Computed values

* tetragonal Ti2RuIr in P4/mmm: DFT-r2SCAN interband ε2 (3 eV) 28, interband ε2 (5 eV) 16
* rhombohedral AgNb3VS8 in R3m: r2SCAN + SOC magnetic anisotropy constant -0.36 MJ/m³, magnetic anisotropy energy -0.27 meV per magnetic atom, spin magnetisation 0.09 T
* InGaIrO6 in P-31c, at 300 K: DFT-r2SCAN lattice thermal conductivity within one 100 nm grain (a) 6.1 W/(m K), lattice thermal conductivity within one 100 nm grain (b) 6.1 W/(m K), lattice thermal conductivity within one 100 nm grain (c) 5.2 W/(m K)
* tetragonal La4ScZn5 in P4/mmm: DFT-r2SCAN states at the Fermi level per eV per atom of its element (La 5d) 1.47, states at the Fermi level per eV per atom of its element (La 4f) 0.15, states at the Fermi level per eV per atom of its element (Sc 3d) 1.30, states at the Fermi level per eV per atom of its element (Zn 3d) 0.017
* triclinic Hf7ZrO16 in P-1, (001) slab, 2 O termination above 2 Hf, 2 O, 2 O and HfZr, from the bulk band edges: DFT-r2SCAN surface ionization energy 6.90 eV
* monoclinic Ag3ReF7 in Cm: DFT-PBEsol (remark: doubtful) largest spin moment on one atom 1.598 μB
* monoclinic Bi2O(SO4) in C2/m: r2SCAN+rVV10 volume 16.3 Å³ per atom
* rhombohedral ZnWSiN4 in R3m: DFT-r2SCAN density 6.90 g/cm³, energy above competing phases 391 meV/atom, cohesive energy 5.11 eV/atom, states at Fermi level 0.43 per eV per atom